First-principles data

TaNdSr<sub>2</sub>O<sub>6</sub> (P2<sub>1</sub>/c) by r2SCAN -> unit cell volume 295.8 Å³, number of formula units Z 2
Hf<sub>8</sub>MnTe<sub>6</sub> (Pmmn) by r2SCAN+rVV10 -> unit cell volume 743.1 Å³, number of formula units Z 2
cubic ruthenium diselenide by r2SCAN -> unit cell volume 212.8 Å³, number of formula units Z 4
gallium orthotantalate (P-42<sub>1</sub>m) by SevenNet-0 (machine-learned potential) -> unit cell volume 134.8 Å³, number of atoms in the cell 12
BiZnTi (I4/mmm) by HISS+SOC -> unit cell volume 242.0 Å³, number of formula units Z 4
gold by r2SCAN -> unit cell volume 70.14 Å³, number of atoms in the cell 4
cobalt(III) phosphate (I-4) by r2SCAN -> unit cell volume 183.2 Å³, number of formula units Z 2
SnPt<sub>3</sub> (Fm-3m) by PBEsol -> unit cell volume (16 atoms) 260.5 Å³
rubidium hexafluorotantalate(V) (Fm-3m) by SG4 -> unit cell volume 851.7 Å³, number of formula units Z 4
lithium magnesium nitride (Pnma) by PBEsol -> unit cell volume (12 atoms) 124.2 Å³
SnZr<sub>4</sub>Ge (Imma) by PET-OMat-S (machine-learned potential) -> unit cell volume 520.8 Å³, number of formula units Z 4, volume per atom 21.70 Å³
Sn<sub>5</sub>GeSi<sub>10</sub> (P2) by PBEsol -> unit cell volume 387.5 Å³, number of formula units Z 1
RbAg3Se2 (P-3m1) by PBEsol -> unit cell volume 178.9 Å³, number of formula units Z 1, volume per atom 29.82 Å³
HgHf2Ti (P4/mmm) by LDA -> unit cell volume 76.36 Å³, number of formula units Z 1
Al<sub>3</sub>Zn<sub>2</sub>Hf (Cmmm) by r2SCAN -> unit cell volume (12 atoms) 192.4 Å³
SnLa<sub>2</sub>Br<sub>2</sub> (P-3m1) by vdW-DF-C09 -> unit cell volume (Z = 1) 165.0 Å³
OsCu<sub>16</sub>Si<sub>7</sub>O<sub>24</sub> (Pm) by B3LYP -> unit cell volume 664.8 Å³, number of formula units Z 1, volume per atom 13.85 Å³
Na<sub>2</sub>K<sub>3</sub>RbAs<sub>2</sub> (P3m1) by PET-OMat-S (machine-learned potential) -> unit cell volume (8 atoms) 277.2 Å³
Hg<sub>7</sub>S<sub>5</sub>SeTe (R3m) by Stillinger-Weber (force field) -> unit cell volume (hexagonal axes, 42 atoms) 1115 Å³
Au<sub>2</sub>CaBaAs<sub>2</sub> (P-3m1) by PET-OMat-S (machine-learned potential) -> unit cell volume 152.9 Å³, number of atoms in the cell 6
Pt<sub>5</sub>Pd<sub>6</sub>Zr (Immm) by r2SCAN -> unit cell volume (24 atoms) 370.8 Å³
Al<sub>5</sub>CoRh<sub>4</sub> (P4/mmm) by r2SCAN+rVV10 -> unit cell volume (Z = 1) 127.7 Å³
Nb<sub>5</sub>TaZr<sub>2</sub>O<sub>12</sub> (P1) by r2SCAN -> unit cell volume 280.9 Å³, number of formula units Z 1
Sn<sub>2</sub>KPCl<sub>6</sub> (P4/mmm) by PBEsol -> unit cell volume (10 atoms) 298.5 Å³, volume per atom 29.85 Å³